Computed values

We ran r2SCAN+SOC on a neutral missing W atom (v_W) (site 2 of 3) in W3Rh5 (#38) (supercell of 32 atoms, under tungsten-rich conditions) and found that its defect formation enthalpy ΔHf is 1.94 eV.